formula, space group, system, theory, remark, result
monoclinic Ag4Hg2SiGeS8, "Pm, No. 6", -, MS0, doubtful: it includes the strain energy of another functional's geometry, energy of mixing from Ag2HgSiS4 and Ag2HgGeS4 in the Pmn21 structure 0.505 meV/atom
orthorhombic NaPH2, "Imm2, No. 44", -, DFT-LDA, doubtful: it includes the strain energy of another functional's geometry, formation energy -0.23 eV/atom
orthorhombic YFe2BC, "Cmcm, No. 63", -, r²SCAN, -, nearest neighbours (Fe–C) 1.84 Å; nearest neighbours (Fe–B) 2.22 Å; nearest neighbours (Y–C) 2.46 Å
tetragonal rhenium indium hydride (ReIn2H5), "I4mm, No. 107", -, r2SCAN+rVV10, -, "electrons per atom (filled shells, H 1s) 1.0; band centre from the valence band top (filled shells, H 1s) -4.22 eV"
monoclinic potassium sodium rhodium oxide (K3NaRh2O6), "C2/m, No. 12", -, r²SCAN, -, states at the Fermi level 0.056 per eV per atom
tetragonal yttrium palladium telluride (Y5PdTe4), "I4/m, No. 87", -, r2SCAN+rVV10, -, "electrons per atom (filled shells, Y 4d) 2.1; band centre from the Fermi level (filled shells, Y 4d) -2.70 eV; electrons per atom (filled shells, Pd 4d) 9.2; band centre from the Fermi level (filled shells, Pd 4d) -3.47 eV; electrons per atom (filled shells, Te 5s) 1.6; band centre from the Fermi level (filled shells, Te 5s) -12.45 eV"
Fe2Si, P-3m1, dilute Ga solute, r²SCAN, it replaces Fe; with a chemical potential of -0.16 eV for the replaced atom, heat of solution from its element 0.54 eV
rhombohedral Al3AsSe3(10-14) surface, "R3m, No. 160", -, r2SCAN+rVV10, -, surface energy 0.73 J/m2
Cu3Se, I-43d, (211) surface, r²SCAN, perhaps lowered by a distortion, surface energy 0.26 J/m2
monoclinic Y6As3P2S, "C2/m, No. 12", -, r²SCAN, -, elastic constant (C44) 84.8 GPa; elastic constant (C55) 54.2 GPa; elastic constant (C66) 51.3 GPa; elastic constant (C15) 15.6 GPa; elastic constant (C25) -8.4 GPa; elastic constant (C35) -7.0 GPa
Li2CaHfSe4, P2/m, -, r²SCAN, -, distance to the next valence band 0.00 eV
Ta (100) on Cu3PSe4 (110), -, -, r2SCAN+rVV10, this method failed a lab check: work of separation, work of separation 3.61 J/m²
Al2Ga3BP6, Pmm2, -, GGA-PBEsol, -, hole mass (harmonic mean over directions) 0.284 m_e; shear modulus (Hill average) 55.34 GPa; Young's modulus (Hill average) 138.8 GPa; Poisson's ratio (Hill average) 0.254; Vickers hardness (empirical estimate) 8.356 GPa
Ca4Bi3, I-43d, -, r2SCAN+rVV10, -, states at the Fermi level 0.71 per eV per atom
tetragonal vanadium ruthenium silicide (V3Ru4Si), "P4/mmm, No. 123", (1 1 2) facet, r²SCAN, -, surface energy 2.50 J/m2
monoclinic silver zinc ruthenium oxide (Ag2ZnRuO4), "C2/m, No. 12", -, r²SCAN, -, magnetic moment 0.25 μB/atom
ε-W2C, -, under uniaxial strain of +0.8% in the [0001] direction, HSE, -, density of states within about 0.2 eV of the Fermi level 0.439 states/eV per atom
rhombohedral strontium zirconium nitride (SrZrN2), "R-3m, No. 166", -, r2SCAN + spin-orbit coupling, "The undoped crystal's own electrons and holes change the coefficient by 10 μV/K or more up to 10¹⁸ per cm³ at 600 K and up to 10¹⁹ at 900 K, and the second set's often at heavier doping and lower temperature too. Those values, of which some even have their sign reversed, hang on the gap, and on giving electrons and holes the same relaxation time. r2SCAN usually makes a gap too narrow. HSE06 gives these bands a gap of 1.15 eV", undoped conductivity over relaxation time (300 K) 1.6e-05 ×10¹⁸ per Ω m s; undoped conductivity over relaxation time (600 K) 0.019 ×10¹⁸ per Ω m s; undoped conductivity over relaxation time (900 K) 0.27 ×10¹⁸ per Ω m s
Pb4SeS3, Cmmm, -, r2SCAN+rVV10, -, mean Bader basin volume (Pb) 24.7 Å³; mean Bader basin volume (Se) 31.2 Å³; mean Bader basin volume (S) 28.4 Å³
cubic nickel palladium sulfide (Ni2PdS4), "Fd-3m, No. 227", -, r²SCAN, -, reflectance (450 nm) 41 %; reflectance (550 nm) 56 %; reflectance (633 nm) 59 %; reflectance (650 nm) 60 %
orthorhombic Sc8Ru2Al intermetallic, "Imm2, No. 44", -, r²SCAN, "metallic, and in good metals electrons carry most of the heat", bulk over shear modulus 3.06; longitudinal sound speed 5.28 km/s; transverse sound speed 2.52 km/s; mean sound speed 2.83 km/s; Debye temperature 306 K; minimum lattice thermal conductivity 0.76 W/(m K)
Y2ScPt3Si4, P-4m2, -, r²SCAN, -, states at Fermi level with spin-orbit coupling 0.33 per eV per atom; cohesive energy with spin-orbit coupling 5.72 eV/atom
monoclinic mercury zinc telluride (Hg3Zn4Te7), "Cm, No. 8", -, GGA-PBEsol, -, volume 30.5 Å³/atom
monoclinic Gd2Si2O7, "P21/c, No. 14", -, r²SCAN, -, rms displacement along one axis at 298 K (Gd) 0.071 Å; rms displacement along one axis at 298 K (Si) 0.065 Å; rms displacement along one axis at 298 K (O) 0.082 Å